{"compound": "Mn₂Pd₄Au₃", "space_group": "C2/m", "method": "r2SCAN", "resistivity times mean free path along worst axis [×10⁻¹⁶ Ω m²]": 29.8}
{"compound": "La₈Si₅Sb", "space_group": "I-4", "method": "r2SCAN", "resistivity times mean free path along worst axis [×10⁻¹⁶ Ω m²]": 75.4}